Calculated properties

a-Nb$_{0.35}$Si$_{0.07}$Te$_{0.58}$O$_{2.175}$ | r²SCAN+rVV10 (remark: a learned potential made the glass) | ε$_{∞}$ 4.40 | static relative permittivity 23.9
a-SiBO$_{x}$N$_{y}$ (Si:B = 78:22, O:N = 55:45) | r²SCAN+rVV10 (remark: a learned potential made the glass; the cells have voids) | ε$_{∞}$ 2.98 | static relative permittivity 5.74
a-HfYSrO$_{x}$N$_{y}$ (Hf:Y:Sr = 80:12:8, O:N = 94:6) | r²SCAN+rVV10 (remark: a learned potential made the glass) | ε$_{∞}$ 4.31 | static relative permittivity 19.7
amorphous Si69Al31 oxynitride with 40% N | r²SCAN+rVV10 (remark: a learned potential made the glass) | ε$_{∞}$ 3.12 | static relative permittivity 7.14
a-Al$_{0.8}$B$_{0.2}$O$_{1.5}$ | r²SCAN+rVV10 (remark: a learned potential made the glass) | ε$_{∞}$ 2.74 | static relative permittivity 7.57
a-Zr$_{0.67}$Ge$_{0.05}$Te$_{0.28}$O$_{2}$ | r²SCAN+rVV10 (remark: a learned potential made the glass) | ε$_{∞}$ 4.53 | static relative permittivity 20.4
a-SiLaAlO$_{x}$N$_{y}$ (Si:La:Al = 83:10:7, O:N = 38:62) | r²SCAN+rVV10 (remark: a learned potential made the glass) | ε$_{∞}$ 3.66 | static relative permittivity 9.26
amorphous As26Se46Te28 | r²SCAN+rVV10 (remark: a learned potential made the glass) | ε$_{∞}$ 11.5 | static relative permittivity 22.3
a-Si–N–O (36.4 at.% Si, 18.2 at.% N and 45.5 at.% O) | r²SCAN+rVV10 (remark: a learned potential made the glass; the cells have voids) | ε$_{∞}$ 2.64 | static relative permittivity 4.84
a-SiAlO$_{x}$N$_{y}$ (Si:Al = 79:21, O:N = 68:32) | r²SCAN+rVV10 (remark: a learned potential made the glass) | ε$_{∞}$ 2.89 | static relative permittivity 6.38
a-Si$_{0.56}$B$_{0.44}$O$_{1.78}$ | r²SCAN+rVV10 (remark: a learned potential made the glass; the cells have voids) | ε$_{∞}$ 2.13 | static relative permittivity 3.59
a-Sn$_{0.47}$Zn$_{0.4}$In$_{0.13}$O$_{1.54}$ | r²SCAN+rVV10 (remark: a learned potential made the glass) | ε$_{∞}$ 4.28 | static relative permittivity 15.1
amorphous B57Ca18Si16Al9 oxide | r²SCAN+rVV10 (remark: a learned potential made the glass) | ε$_{∞}$ 2.45 | static relative permittivity 6.28
amorphous As19S44Se37 | r²SCAN+rVV10 (remark: a learned potential made the glass) | ε$_{∞}$ 6.18 | static relative permittivity 7.61
a-AlZrSiO$_{x}$N$_{y}$ (Al:Zr:Si = 70:24:6, O:N = 50:50) | r²SCAN+rVV10 (remark: a learned potential made the glass) | ε$_{∞}$ 4.36 | static relative permittivity 14.7
amorphous Al76Ta24 oxide | r²SCAN+rVV10 (remark: a learned potential made the glass) | ε$_{∞}$ 3.24 | static relative permittivity 10.5
a-Si$_{0.56}$Ca$_{0.32}$Al$_{0.12}$O$_{1.62}$ | r²SCAN+rVV10 (remark: a learned potential made the glass) | ε$_{∞}$ 2.53 | static relative permittivity 7.47
amorphous La85Al15 oxide | r²SCAN+rVV10 (remark: a learned potential made the glass) | ε$_{∞}$ 4.07 | static relative permittivity 25.8
a-Ge$_{0.46}$Si$_{0.17}$Te$_{0.1}$Se$_{0.27}$ | r²SCAN+rVV10 (remark: a learned potential made the glass) | ε$_{∞}$ 13.5 | static relative permittivity 22.0
a-SiBaO$_{x}$N$_{y}$ (Si:Ba = 93:7, O:N = 60:40) | r²SCAN+rVV10 (remark: a learned potential made the glass) | ε$_{∞}$ 2.94 | static relative permittivity 6.88
a-In$_{0.72}$Si$_{0.22}$Ge$_{0.06}$O$_{1.64}$ | r²SCAN+rVV10 (remark: a learned potential made the glass) | ε$_{∞}$ 3.79 | static relative permittivity 12.4
a-HfLaSiO$_{x}$N$_{y}$ (Hf:La:Si = 50:39:11, O:N = 87:13) | r²SCAN+rVV10 (remark: a learned potential made the glass) | ε$_{∞}$ 4.38 | static relative permittivity 20.6
amorphous Hf50La39Zr11 oxynitride with 13% N | r²SCAN+rVV10 (remark: a learned potential made the glass) | ε$_{∞}$ 4.71 | static relative permittivity 23.2
a-Al$_{0.67}$Ba$_{0.33}$O$_{1.335}$ | r²SCAN+rVV10 (remark: a learned potential made the glass) | ε$_{∞}$ 2.86 | static relative permittivity 10.9